Calculated properties

| formula | space group | theory | distance from germanium to the closest atom in its first coordination shell [Å] | maximum first-shell Ge–neighbour separation r_max [Å] |
|---|---|---|---|---|
| ZrTa3Pt2Ge4 (zirconium tantalum platinum germanide) | Cm, No. 8 | r2SCAN | 2.394 | 2.943 |